Computed values

We ran r²SCAN+U and HSE06 on TaTiFeO6 (P4_2nm) and found that its maximum longitudinal piezoelectric stress coefficient is 0.48 C/m², its maximum d33 over all directions is 1.7 pC/N, its largest shear component of the piezoelectric strain tensor is 3.8 pC/N, its magnitude of dh is 1.3 pC/N, its max. longitudinal piezo voltage constant g is 3.4 mV m/N and its (k_t²)_max is 0.1 %.